DFT results

## tetragonal AlNi2Fe7 (space group P4/mmm)
DFT (r2SCAN) results
cell volume (10 atoms): 116.6 Å³
volume per atom: 11.66 Å³

## monoclinic Y4S3 (space group C2/m)
DFT (r2SCAN) results
conventional cell volume: 326.6 Å³
number of atoms in the cell: 14
volume per atom: 23.33 Å³

## tetragonal Ni6TiGe (space group P4/mmm)
DFT (r2SCAN) results
volume of the unit cell (8 atoms): 89.60 Å³
volume per atom: 11.20 Å³

## monoclinic GaIn5AsPSb4 (space group Cm)
N12 results
unit cell volume (24 atoms): 739.8 Å³